Simulation summary

An Al–C defect pair (Al_B–C_N) in h-BN (P63/mmc, No. 194) was studied in DFT-HSE06, where its transition level above valence band (+1/0) equals 0.85 eV, its transition level below conduction band (+1/0) equals 4.70 eV, its transition level above valence band (0/-1) equals 2.56 eV and its transition level below conduction band (0/-1) equals 2.99 eV.
A Ge–O defect pair (Ge_Y–O_i) in cubic Y2O3 (Ia-3, No. 206) was studied in DFT-HSE06 (remark: the host may rearrange around Ge_Y–O_i(+3)), where its transition level above valence band (+3/+2) equals 0.65 eV and its transition level below conduction band (+3/+2) equals 5.01 eV.
A N–N defect pair (N_O–N_O) in HfSiO4 (I41/amd, No. 141) was studied in PBE0, where its transition level above valence band (+2/+1) equals 2.58 eV, its transition level above valence band (+1/0) equals 2.92 eV and its transition level above valence band (0/-2) equals 3.84 eV.
Within r2SCAN+rVV10 with HSE06 band edges, a Se-on-As antisite defect in Ga5As3Se3 (Pmm2, No. 25) (Wyckoff site 2g, x = 0, y = 0.17, z = 0.76) is found to have a transition level above valence band (+1/0) of 1.46 eV and a transition level below conduction band (+1/0) of 0.01 eV.